tantalum manganese germanide TaMnGe [P-62m]
functional: PBEsol
volume of the unit cell: 125.9 Å³
number of formula units Z: 3

Ge2COS [Cc]
functional: MACE-MPA-0 (machine-learned potential)
volume of the unit cell: 355.3 Å³
number of formula units Z: 4

palladium telluride Pd5Te3 [Cmcm]
functional: r2SCAN+rVV10
volume of the unit cell (Z = 4): 601.9 Å³

thallium platinum fluoride Tl2PtF6 [Fm-3m]
functional: vdW-DF2
volume of the unit cell (36 atoms): 694.1 Å³